Simulation summary

- RuMo₂S₄(001) [P-1, #2], S-terminated, with S and Ru beneath, from the bulk band edges: HSE valence band maximum below the vacuum level 5.80 eV
- In3Ga2PSb4 [R3m], (11-20) surface, 6.6 Å film: HSE valence band maximum below the vacuum level 5.10 eV
- CuGa₂O(SeO₃)₃(010) [Pmna, #53], terminated by a half-occupied layer of O, with Se, Ga, 2 O, a half-occupied layer of O and O beneath, from the bulk band edges: r²SCAN valence band maximum below the vacuum level 5.92 eV
- Sr₃CaMnO₆(01-12) [R-3c, #167], terminated by a half-occupied layer of SrCa, with O beneath, from the bulk band edges: r²SCAN+U valence band maximum below the vacuum level 2.70 eV
- MnGe₂F₆(10-1) [P2₁/c, #14], F-terminated, with F and F beneath, from the bulk band edges: r²SCAN+U valence band maximum below the vacuum level 6.50 eV
- In₄Te₃(100) [Pnnm, #58], In-terminated, with InTe₃ beneath, from the bulk band edges: HSE valence band maximum below the vacuum level 5.19 eV
- Ga(NH₃)F₃(120) [Aem2, #39], terminated by a half-occupied layer of H₄F₂, with N beneath, from the bulk band edges: HSE valence band maximum below the vacuum level 10.23 eV
- Mg₃Sn₅O₈ [Cmm2, #35], 2D sheet, layer count 2: r²SCAN+D3(BJ) (remark: doubtful) valence band maximum below the vacuum level 4.92 eV
- chalcopyrite MgSiAs₂(001), terminated by a half-occupied layer of As, with MgSi beneath, from the bulk band edges: HSE valence band maximum below the vacuum level 5.74 eV
- BaSrTe₂(11-20) [R3m, #160], film thickness 4.7 Å: PBEsol+D3(BJ) valence band maximum below the vacuum level 4.09 eV
- Ca2ZrTiN4 [P2/m], (111) surface, ending in 2 N over Ca2ZrTi, from the bulk band edges: r²SCAN valence band maximum below the vacuum level 3.29 eV
- Ca₄HfN₄(2-21) [P-1, #2], terminated by CaN (out of Ca₄HfN₄), with Ca₃HfN₃ (out of Ca₄HfN₄) and Ca₄HfN₄ beneath, from the bulk band edges: HSE valence band maximum below the vacuum level 3.40 eV
- Sn₄Se₃S(102) [Pm, #6], Se-terminated, with Se and 2 Sn beneath, from the bulk band edges: r²SCAN+rVV10 valence band maximum below the vacuum level 5.03 eV
- SnF₄(100) [I4₁/amd, #141], F-terminated, with SnF₂ beneath, from the bulk band edges: HSE valence band maximum below the vacuum level 12.84 eV
- Ba₇Nb(BO₃)₆(10-10) [R-3, #148], terminated by 2 O, with BaB₂O beneath, from the bulk band edges: HSE valence band maximum below the vacuum level 2.92 eV
- WMoS₃Te, 2D sheet, +3.2% in-plane biaxial strain: WC (remark: doubtful) valence band maximum below the vacuum level 5.67 eV
- Cu₂CdGeTeSe₃(20-1) [Cm, #8], Ge-terminated, with CdSe₂ beneath, from the bulk band edges: r²SCAN+rVV10 valence band maximum below the vacuum level 5.10 eV
- Hf₃TiSe₈ [P2/m, #10], 2D sheet, layer count 2: r²SCAN+D3(BJ) valence band maximum below the vacuum level 5.72 eV
- Sr4As2O [I4/mmm], (103) surface, ending in half a plane of Sr over As, from the bulk band edges: HSE valence band maximum below the vacuum level 2.11 eV
- MgSiPAs(010) [Cc, #9], film thickness 4.1 Å: HSE valence band maximum below the vacuum level 5.95 eV
- MgTeO₄(11-1) [P2/c, #13], O-terminated, with O and O beneath, from the bulk band edges: HSE valence band maximum below the vacuum level 8.85 eV
- C7H12AgNO3S [C2], (100) surface, ending in H over C, half a plane of H, Ag, S and H, from the bulk band edges: HSE valence band maximum below the vacuum level 5.33 eV
- Cu₂ZrO₄(211) [I4₁/a, #88]: r²SCAN+U valence band maximum below the vacuum level 5.43 eV
- CoAs₂(010) [P2₁/c, #14], As-terminated, with Co beneath, from the bulk band edges: HSE valence band maximum below the vacuum level 5.40 eV